First-principles data

At the r2SCAN level, Sc8Ru2Pt (#44) shows a convex hull distance ΔE_hull of 26 meV/atom, an atomisation energy per atom of 5.13 eV per atom, a total DOS at the Fermi energy of 1.02 per eV per atom, an unrenormalised electronic heat capacity coefficient of 26.3 mJ/(mol K²), a theoretical density of 5.65 g/cm³ and a formation energy per atom including spin-orbit coupling of -0.540 eV per atom. According to r2SCAN, Cu6Sn5 with Au substituted for 6 of the 12 Cu atoms and Al for 2 of the 10 Sn atoms has a relative formation volume of -1.29 %, a formation enthalpy ΔHf of -0.138 eV/atom and an energy above the convex hull of competing phases of 0.052 eV/atom. At the r2SCAN level, Mn3Ni12Sn (#123) shows a convex hull distance ΔE_hull of 12 meV/atom, an atomisation energy per atom of 4.47 eV per atom, a total DOS at the Fermi energy of 0.54 per eV per atom, an unrenormalised electronic heat capacity coefficient of 20.5 mJ/(mol K²), a theoretical density of 8.88 g/cm³ and a formation energy per atom including spin-orbit coupling of -0.173 eV per atom. According to r2SCAN, Gd7O12 (#148) has a constant-volume heat capacity at 50 K of 87 J/(mol K), a constant-volume heat capacity at 100 K of 201 J/(mol K), a constant-volume heat capacity at 200 K of 346 J/(mol K), a constant-volume heat capacity at 298 K of 407 J/(mol K), a constant-volume heat capacity at 600 K of 454 J/(mol K) and a constant-volume heat capacity at 1000 K of 467 J/(mol K). At the r2SCAN level, Nb3CrGa2C2 (#156) shows a convex hull distance ΔE_hull of 55 meV/atom, an atomisation energy per atom of 5.92 eV per atom, a total DOS at the Fermi energy of 0.40 per eV per atom, an unrenormalised electronic heat capacity coefficient of 7.44 mJ/(mol K²) and a theoretical density of 7.38 g/cm³. According to r2SCAN+U+rVV10, α-VO(SO4) (P4/n) has a 50 K vibrational entropy of 4.9 J/(mol K), a 100 K vibrational entropy of 23.1 J/(mol K), a 200 K vibrational entropy of 65.8 J/(mol K), a 298 K vibrational entropy of 104.3 J/(mol K), a 600 K vibrational entropy of 195.3 J/(mol K) and a 1000 K vibrational entropy of 275.8 J/(mol K). Measurements on VO(SO4) (phase not stated) find a standard entropy of 108.8 J/(mol K) (298 K). According to r2SCAN, La3YAg4 (#123) has a convex hull distance ΔE_hull of 10 meV/atom, an atomisation energy per atom of 3.70 eV per atom, a total DOS at the Fermi energy of 0.76 per eV per atom, an unrenormalised electronic heat capacity coefficient of 14.32 mJ/(mol K²) and a theoretical density of 7.28 g/cm³. According to PBEsol, chalcopyrite AgAlS2 (I-42d) has an αV/3 (300 K) of 4.457 ×10⁻⁶ K⁻¹, a Gruneisen gamma at 300 K of 0.565, a heat capacity Cp at 300 K of 87.92 J/(mol K) and an entropy S at T = 298.15 K of 124.64 J/(mol K).